Simulation summary

Cd3 S1 Te2 (space group Imm2); HSE06; theoretical E_g^dir: 1.406 eV
C1 F1 O3 Rb1 Sr1 (space group P-6m2), cell parameters taken from KSrCO3F; PBEsol+D3; theoretical E_g^dir: 4.296 eV
Br4 K1 Pd1 Rb1 (space group Pmmm), P = 6 GPa; TASK; theoretical E_g^dir: 1.494 eV
Au2 Ba1 O4 (space group I4_1/a); rev-vdW-DF2; theoretical E_g^dir: 1.521 eV
BaGa2Se4 (space group Cccm), +2.25% biaxial strain in the (010) plane; HSE06; theoretical E_g^dir: 3.082 eV
Pb3 S2 Se2 Sn1 (space group P4/mmm), (110) surface plane, 6.0 Å thick; r2SCAN; theoretical E_g^dir: 1.718 eV
PbCd2S3 (space group P3m1), on the lattice of PbCd2Se3; PBEsol0; theoretical E_g^dir: 2.460 eV
α-tungsten hexachloride; rVV10; theoretical E_g^dir: 1.540 eV
Cs2PdS2 (space group Immm), on the lattice of Cs2PdSe2; CAM-B3LYP; theoretical E_g^dir: 5.591 eV
Ca1 F8 Y2 (space group C2/m); PBEsol; theoretical E_g^dir: 7.193 eV
Ba1 In1 O6 Sb1 Sr1 (space group F-43m); HSE06; theoretical E_g^dir: 2.824 eV
SnS, sheet, on the lattice of SnSe; PBEsol; theoretical E_g^dir: 1.393 eV